Crystal	Symmetry	Case	Theory	Remark	Result
Zn$_{0.75}$Sn$_{0.25}$O	P6$_3$mc, #186	randomly mixed alloy	DFT-HSE06	The cell didn't keep the structure that is given, since its atoms moved up to 1.8 Å from their sites, so its values are those of a distorted form	calculated E$_g$^SOC 1.81 eV
C$_{10}$H$_{34}$N$_4$Li$_2$O$_{22}$P$_4$	P-1, #2	-	DFT-PBEsol	doubtful	electron effective mass m* 7.86 m_e
Ruddlesden–Popper Ba$_3$Sn$_2$O$_7$	-	vacancy on the Sn sublattice	r2SCAN with HSE06 band edges	-	(+/0) CTL above the VBM 1.19 eV; (+/0) CTL below the CBM 2.35 eV; (0/-) CTL above the VBM 1.53 eV; (0/-) CTL below the CBM 2.01 eV; (-/3-) CTL above the VBM 1.64 eV; (-/3-) CTL below the CBM 1.91 eV
rhombohedral BaTiO₃ (112̄0) on a cubic Cs₂PtCl₆ (110) substrate	-	-	r2SCAN+rVV10 with HSE06 band edges	-	valence-band edge of BaTiO$_3$ above that of Cs$_2$PtCl$_6$ 1.11 eV; conduction-band edge of BaTiO$_3$ above that of Cs$_2$PtCl$_6$ 1.63 eV
Ta(110) on AlF3(01−12) (rhombohedral trifluoride structure)	-	-	r2SCAN+rVV10	-	interface distance d$_{int}$ 1.62 angstrom
CsTlV2O6	C2/c	-	DFT-HSE06	-	calculated direct gap E$_g$^dir 4.12 eV; calculated E$_g$^SOC 3.89 eV; calculated minimum vertical band gap in the presence of SOC 4.09 eV
FrAmO$_2$	P6$_3$/mmc, #194	-	DFT-r2SCAN	-	cell volume per atom 21 Å³/atom
ErIr2Si2	I4/mmm	-	DFT-PBEsol	-	unit cell dimension a 4.038 angstrom; lattice parameter c 9.907 angstrom